compound & symmetry & system & functional & remark & result \\
\hline
Cs2AgCu2Fe2TaSe8 & P2 & - & DFT-r2SCAN & - & max. atomic moment 3.47 μ_B; volume magnetization μ0M 0.00 T; energy of the lowest non-ferromagnetic order relative to the ferromagnetic state -367 meV per magnetic atom \\
IrScSr2O6(20-1) slab & C2/m, #12 & half a plane of Sc termination above 2 O & DFT-r2SCAN & - & mean tensile surface stress (τ11 + τ22)/2 0.0 N/m \\
SnMgSb2 & I-42d, #122 & holes & r2SCAN + SOC & The undoped crystal's own electrons and holes change the coefficient by 10 μV/K or more up to 10¹⁹ per cm³ at 900 K, and the second set's often at heavier doping and lower temperature too. Those values hang on the gap, and on giving electrons and holes the same relaxation time. r2SCAN usually makes a gap too narrow. HSE06 gives these bands a gap of 0.85 eV & largest ratio of power factor to scattering time at 300 K 5.1 ×10¹⁰ W/(m K² s); largest ratio of power factor to scattering time at 600 K 15 ×10¹⁰ W/(m K² s); largest ratio of power factor to scattering time at 900 K 29 ×10¹⁰ W/(m K² s) \\
Pd5Pt2Fe2(010) slab & C2/m, #12 & 5.7 Å thick film & DFT-HSE06 & doubtful: it includes the strain energy of another functional's geometry & specific surface energy 1.75 J/m2 \\
ScSi(010)/IrGe(101) interface & - & - & r2SCAN+rVV10 & - & work of separation 3.20 J/m2; closest atomic contact across the interface 2.37 Å; contact potential Vc -2.29 eV \\
CuLi2As & P63/mmc, #194 & - & DFT-r2SCAN & - & principal EFG component Vzz at the Li site 0.00 ×10²¹ V/m²; principal EFG component Vzz at the Cu site 8.29 ×10²¹ V/m²; asymmetry parameter of the electric field gradient at Cu 0.00; unsigned quadrupole coupling constant (QCC) of Cu 44.1 MHz; frequency of the uppermost Cu NQR line 22.0 MHz; principal EFG component Vzz at the As site -1.47 ×10²¹ V/m² \\
C19H30I2N5Rh & P1 & - & r2SCAN+rVV10 & - & convex hull distance ΔE_hull 148 meV/atom; cohesive energy (E_coh) 4.48 eV/atom; calculated density 2.04 g/cm^3; SOC-corrected formation energy -0.106 eV/atom \\
Mg5P8 & C2/m & - & DFT-r2SCAN & - & ΔE(VB1–VB2) 0.42 eV \\